First-principles data

PBE gives B2PSb in P3m1 a unit cell volume (4 atoms) of 59.57 Å³ and a volume per atom of 14.89 Å³.